Computed values

formula	space group	system	functional	result
NaAlF$_{4}$(010)/ScNbO$_{4}$(110)	-	-	r2SCAN+rVV10	work of separation 1.16 J/m²; shortest distance across 2.25 Å; interface dipole -0.991 eV
Sc2Al3BN6	R3	+1% biaxial strain in the (0001) plane	HSE06+BSE	binding energy of the lowest direct exciton 0.583 eV; energy of the lowest bright exciton 4.090 eV; refractive index at 589 nm with excitons 2.500
Ba2Mg15Al2	R-3m	-	r2SCAN	resistivity times mean free path along worst axis 35.9 ×10⁻¹⁶ Ω m²
CsF$_{4}$Ti	P4/nmm	calculated at 300 K	r2SCAN+U	median speed (heat carriers along the worst direction) 1.7 km/s; median lifetime (heat carriers along the worst direction) 2.0 ps